First-principles data

Formula	Symmetry	System	Method	Remark	Result
YRuAl3	Pm-3m	-	r2SCAN meta-GGA	-	Y 4d projected DOS at the Fermi level (states/eV per Y atom) 0.38; Ru 4d projected DOS at the Fermi level (states/eV per Ru atom) 0.65; Al 3p projected DOS at the Fermi level (states/eV per Al atom) 0.19
triclinic BaCa(O2)2(110)	P-1, triclinic	outermost layer O, subsurface O and BaCa	r2SCAN meta-GGA	-	directionally averaged tensile surface stress 0.5 N/m
orthorhombic CrPS3	Pnma, orthorhombic	-	r2SCAN+rVV10	-	minimum phosphorus–sulfur bond distance d_min 2.13 Å; minimum chromium–sulfur bond distance d_min 2.33 Å
laurionite-type Pb(OH)I	-	conduction-band electrons	HSE06 + SOC	-	maximum S²σ/τ at room temperature 17 ×10¹⁰ W/(m K² s); maximum S²σ/τ at 600 K 33 ×10¹⁰ W/(m K² s); maximum S²σ/τ at 900 K 39 ×10¹⁰ W/(m K² s)
tetragonal YIr2Si2	P4/nmm, tetragonal	-	r2SCAN meta-GGA	-	density ρ 10.61 g/cm³; E_hull (compound itself excluded from the hull) 28 meV atom⁻¹; cohesive energy (E_coh) 6.69 eV per atom; DOS at the Fermi level 0.44 per eV per atom
KBr(001) (rock salt structure) covered by Au(111)	-	-	r2SCAN+rVV10	this method failed a lab check: a work of adhesion's change between two substrates	reversible work per unit area to separate the interface into two free surfaces 0.43 J m-2; work of adhesion (capped at twice the metal surface energy) 0.43 J m-2; contact angle θ 130 °
orthorhombic La4Pt3Cu	Pmm2, orthorhombic	-	r2SCAN meta-GGA	-	B0 77 GPa
LaRh2Ge2	I4/mmm	-	r2SCAN meta-GGA	-	unscreened intraband plasma energy 4.02 eV; unscreened plasma energy (minimum over polarisation directions) 3.21 eV; lowest bulk plasmon energy 14.01 eV; total solar absorptance of an opaque surface 47 %; luminous transmittance of a 10 nm thick film 31 %; width of the hyperbolic region 0.00 eV
MgNiRhAl	F-43m	-	r2SCAN meta-GGA	-	CIELAB lightness 78; CIELAB red-green coordinate a* 2; b* 6; metric chroma C*ab 6
monoclinic UTiSe4	P2/m, monoclinic	-	HSE06 hybrid DFT	-	calculated min. direct gap 0.85 eV
MoO(HSO4)(SO4)	P21/c	-	r2SCAN+U+rVV10	-	energy above the ground-state hull 0.0 meV atom⁻¹; density ρ 3.28 g/cm³
monoclinic HfCr3C2N2	C2/m, monoclinic	-	r2SCAN+rVV10	-	D(E) averaged from about 0.2 eV below to about 0.2 eV above EF 0.391 states/eV per atom